Simulation summary

formula & space group & theory & remark & ΔH$_f$ [eV per atom] \\
\hline
ScIn$_2$GaN$_4$ & R-3m, No. 166 & AM05 & doubtful: it includes the strain energy of another functional's geometry & -0.55 \\
SrGa$_2$Se$_4$ & Cccm, No. 66 & DFT-r2SCAN & - & -1.24 \\